Computed values

AgF<sub>6</sub>Ir (#148) by hybrid DFT (HSE06) => largest sphere-integrated Ir moment magnitude 0.92 μ_B, largest sphere-integrated F moment magnitude 0.13 μ_B
BaBi<sub>2</sub>Zn<sub>2</sub> (#139) by MACE-MPA-0 (machine-learned potential) => second-order elastic constant C<sub>44</sub> 21.69 GPa, Poisson's ratio ν<sub>H</sub> in the Hill approximation 0.368, polycrystalline longitudinal elastic wave velocity v<sub>l</sub> 2.583 km/s, speed of sound (shear waves, polycrystal) 1.181 km/s, Debye temperature (elastic) 128.8 K
zinc-blende BP (#216), -3.6% biaxial strain in the (111) plane by PET-MAD-S 1.6 (machine-learned potential) => elastic strain energy 45.89 meV atom⁻¹, mean biaxial stress (tension positive) -18.78 GPa
GePd<sub>2</sub>Tm (#62) by DFT (r2SCAN) => Tm 5d electron count per atom (filled states) 1.9, centre of gravity of the occupied Tm 5d states with respect to the Fermi energy -2.93 eV, Pd 4d electron count per atom (filled states) 9.3, centre of gravity of the occupied Pd 4d states with respect to the Fermi energy -3.61 eV, Ge 4s electron count per atom (filled states) 1.3, centre of gravity of the occupied Ge 4s states with respect to the Fermi energy -9.55 eV
Al<sub>16</sub>Fe<sub>7</sub>Zr<sub>6</sub> (#225) by DFT (r2SCAN) => Zr-site V<sub>zz</sub> 6.73 ×10²¹ V/m², (V<sub>xx</sub> − V<sub>yy</sub>)/V<sub>zz</sub> at the Zr site 0.00, magnitude of the Zr quadrupole coupling constant 28.7 MHz, highest-frequency Zr NQR line 8.60 MHz
Hf5TiC2N4 (P-3m1), neutral Hf vacancy (site 3 of 3), 36-atom cell, from the pure elements by r²SCAN+SOC (remark: doubtful: it includes the strain energy of another functional's geometry) => formation energy E<sub>f</sub> 1.68 eV
FeMoO₃ (R-3, #148) by r²SCAN+U with independent particles and r²SCAN+U's gap => ε<sub>∞</sub> (IPA) 6.92, absorption coefficient at 589 nm 15.45 per μm, theoretical maximum solar cell efficiency for a film 30 nm thick 16.5 %
zircon-type O<sub>4</sub>PTm, CB electrons by r²SCAN + SOC => Seebeck coefficient at 600 K and a carrier concentration of 1e+18 cm⁻³ -729 μV/K, Seebeck coefficient at 600 K and a carrier concentration of 1e+19 cm⁻³ -532 μV/K, Seebeck coefficient at 600 K and a carrier concentration of 1e+20 cm⁻³ -339 μV/K, Seebeck coefficient at 600 K and a carrier concentration of 1e+21 cm⁻³ -167 μV/K
Bi<sub>2</sub>O<sub>21</sub>S<sub>6</sub> (#2) by r²SCAN+rVV10 => elastic stiffness C44 28.1 GPa, elastic stiffness C55 20.4 GPa, elastic stiffness C66 19.0 GPa, elastic stiffness C14 2.3 GPa, elastic stiffness C15 -6.7 GPa, elastic stiffness C16 6.2 GPa
Br<sub>6</sub>LiNa<sub>2</sub>Sn (#146) by r²SCAN+rVV10 => energy above the ground-state hull 63 meV atom⁻¹, energy of cohesion 2.95 eV/atom, crystal density 3.71 g/cm3, ΔE<sub>f</sub> with SOC -1.321 eV/atom
rhombohedral Sb<sub>2</sub>Te<sub>3</sub>, substitutional Y impurity at the Sb site (YSb), 1 in 14 by DFT (LDA) (remark: doubtful: it includes the strain energy of another functional's geometry) => energy of substitution -2.95 eV
low-temperature monoclinic BaBiO<sub>3</sub> (#14) by r²SCAN + SOC (remark: The undoped crystal's own electrons and holes change the coefficient by 10 μV/K or more up to 10¹⁸ per cm³ at 300 K, up to 10²⁰ at 600 K and up to 10²⁰ at 900 K, and the second set's often at heavier doping and lower temperature too. Those values, of which some even have their sign reversed, hang on the gap, and on giving electrons and holes the same relaxation time. r2SCAN usually makes a gap too narrow. HSE06 gives these bands a gap of 0.60 eV) => S (undoped, third-best conducting axis, 300 K) -308 μV/K, S (undoped, third-best conducting axis, 600 K) -145 μV/K, S (undoped, third-best conducting axis, 900 K) -100 μV/K
strontium vanadate fluorapatite (FO<sub>12</sub>Sr<sub>5</sub>V<sub>3</sub>) by DFT (r2SCAN) => rms displacement of F along c at 298 K 0.201 Å, u<sub>rms</sub>,⊥c(F, 298 K) 0.107 Å
C15 TiCo2 (Fd-3m), +1% biaxial strain in the (110) plane by MEAM (force field) => lowest optical phonon frequency at Γ (imaginary shown as negative) 90.88 cm-1
C<sub>24</sub>H<sub>16</sub>F<sub>4</sub>N<sub>2</sub>O<sub>4</sub> (#2) by r²SCAN+rVV10 => N 2p electron count per atom (filled states) 3.6, barycentre of the filled part of the N 2p band referenced to the valence band edge E<sub>v</sub> -3.95 eV, F 2p electron count per atom (filled states) 5.2, barycentre of the filled part of the F 2p band referenced to the valence band edge E<sub>v</sub> -5.75 eV
CeMgS<sub>5</sub>Sr<sub>2</sub> (#36) by DFT (r2SCAN) => calculated band gap E<sub>g</sub> 1.08 eV
KLiSe<sub>2</sub>Sn (#12) by r²SCAN+rVV10 shifted to the HSE06 gap => refractive index n (λ → ∞) 2.41, clamped-ion dielectric permittivity ε(∞) 5.82, refractive index at 589 nm 2.71, optical anisotropy Δn in the long-wavelength limit 0.310, 589 nm birefringence 0.480, direct absorption onset at α = 1 μm⁻¹ 2.00 eV
CaNSr<sub>2</sub>Zn (#123) by r²SCAN+rVV10 => total magnetic moment per atom 0.00 μB/atom
Al<sub>3</sub>InP<sub>4</sub> (#25) by SevenNet-l3i5 (machine-learned potential) => average volume per atom 22.1 A^3/atom
Mg2RhPt5 (Pbam) by DFT (r2SCAN) => ε′(633 nm) -15, imaginary part of the dielectric function at 633 nm 23
Al<sub>7</sub>Au<sub>24</sub>La<sub>16</sub>Sr (#8) by DFT-PBEsol => crystal density 10.64 g/cm3, energy relative to the most stable decomposition products 39 meV atom⁻¹, Fermi-level density of states 0.66 per eV per atom
PdRh<sub>5</sub>Sc<sub>6</sub> (#71) by DFT (r2SCAN) => reflectivity (450 nm) 28 %, reflectivity (550 nm) 44 %, reflectivity (633 nm) 57 %, reflectivity (650 nm) 57 %
MgZr2Rh4Zn (R-3m) by DFT (r2SCAN) => bulk modulus 175 GPa
PPdS (#60) by r²SCAN + SOC (remark: The undoped crystal's own electrons and holes change the coefficient by 10 μV/K or more up to 10¹⁹ per cm³ at 900 K, and the second set's often at heavier doping and lower temperature too. Those values, of which some even have their sign reversed, hang on the gap, and on giving electrons and holes the same relaxation time. r2SCAN usually makes a gap too narrow. HSE06 gives these bands a gap of 1.80 eV) => thermoelectric power of the undoped crystal at 600 K -413 μV/K, thermoelectric power of the undoped crystal at 900 K -288 μV/K
Fe4NiIr7 (P-3m1) by r²SCAN + SOC => orbital magnetic moment of nickel with spins along c 0.062 μ_B
Ce2Te7O17Cl2 (P2/c) by r²SCAN shifted to the HSE06 gap => refractive index n for 589 nm light polarised nearly normal to the b–c plane 2.16, RI at 589 nm (along b) 2.21, n(589 nm) at 3° from c 2.23
C16H14N2OS (P21) by r²SCAN+rVV10 => energy above the ground-state hull 255 meV atom⁻¹, energy of cohesion 5.04 eV/atom, crystal density 1.41 g/cm3
PRhZr (#62) by DFT (r2SCAN) => average phonon frequency of the Zr atoms 182 cm-1, average phonon frequency of the Rh atoms 155 cm-1, average phonon frequency of the P atoms 317 cm-1
Ca3PtSn3 (C2/m) by r²SCAN+rVV10 => bulk modulus 57 GPa
B1 CTa by RPBE => E<sub>form</sub> -0.55 eV/atom; vs experiment: formation enthalpy = -143.6 kJ/mol (298 K)
TiSi<sub>2</sub> (010) [Cmcm]/CaAgAs (10-10) by r²SCAN+rVV10 (remark: this method failed a lab check: work of separation) => work of separation 2.15 J/m²
Fe2PdNi2 (P4/mbm) by MACE-MPA-0 (machine-learned potential) => average volume per atom 12.7 A^3/atom